Calculated properties

Compound & Space group & Method & Plasma frequency ω$_{p}$ [eV] & Fermi velocity v$_{F}$ (rms) [×10⁵ m/s] & Product of electrical resistivity ρ and carrier mean free path λ [×10⁻¹⁶ Ω m²] & Minimum plasma energy ħω_p [eV] & Largest intraband plasma frequency [eV] & ρλ product along the best axis [×10⁻¹⁶ Ω m²] \\
\hline
Ca$_{2}$RhSn$_{2}$ & C2/m & DFT-r2SCAN & 3.18 & 4.04 & 21.7 & 2.20 & 4.23 & 13.2 \\
Y$_{2}$Ag$_{2}$Si$_{3}$ & Cmcm & DFT-r2SCAN & 2.83 & 4.89 & 32.7 & 1.97 & 3.19 & 26.0 \\
Ag$_{3}$CrTi$_{3}$S$_{8}$ & R$\bar{3}$m & DFT-r2SCAN & 1.65 & 3.05 & 56.8 & 0.58 & 1.97 & 39.7 \\
Ca$_{2}$AgGe$_{3}$ & Fddd & DFT-r2SCAN & 1.42 & 3.06 & 80.2 & 1.28 & 1.52 & 74.1 \\
Y$_{5}$Ag & P4/mmm & DFT-r2SCAN & 2.90 & 3.23 & 20.1 & 1.47 & 3.39 & 14.8 \\
Sc$_{2}$MgAu$_{4}$Zn & R$\bar{3}$m & DFT-r2SCAN & 5.97 & 7.23 & 10.6 & 5.96 & 6.00 & 10.5 \\
HfZrP2S2 & Imm2 & DFT-r2SCAN & 1.78 & 3.76 & 63.6 & 0.81 & 2.83 & 27.2 \\
Ta$_{4}$Nb$_{3}$Fe & P4/mmm & DFT-r2SCAN & 6.27 & 4.98 & 6.64 & 4.40 & 7.02 & 5.30 \\
VRhPtZn & P4mm & DFT-r2SCAN & 4.12 & 4.85 & 15.4 & 3.23 & 4.50 & 12.8 \\
Pd$_{4}$Ag$_{3}$Sn & I4/mmm & DFT-r2SCAN & 5.93 & 8.92 & 12.9 & 5.32 & 6.21 & 11.4 \\
Ba$_{2}$Ag$_{3}$AuZn$_{4}$ & P$\bar{4}$m2 & DFT-r2SCAN & 4.36 & 6.45 & 17.7 & 3.64 & 4.68 & 15.3 \\
CaMg$_{2}$Ga$_{2}$ & I4/mmm & DFT-r2SCAN & 5.18 & 6.88 & 14.0 & 4.79 & 5.37 & 13.2 \\
Nb$_{6}$FeRh & I4/mmm & DFT-r2SCAN & 4.11 & 3.64 & 12.6 & 3.38 & 4.44 & 11.1 \\
La2Pt4AgAs3 & P-4m2 & DFT-r2SCAN & 3.46 & 4.22 & 19.9 & 2.19 & 3.95 & 15.9 \\
Au$_{12}$Zn$_{3}$Al & P4/mmm & DFT-r2SCAN & 7.47 & 10.6 & 9.66 & 7.14 & 7.62 & 9.28 \\
La$_{8}$Ru$_{3}$Rh$_{2}$ & C2/m & DFT-r2SCAN & 1.86 & 3.62 & 55.1 & 1.74 & 1.94 & 51.5 \\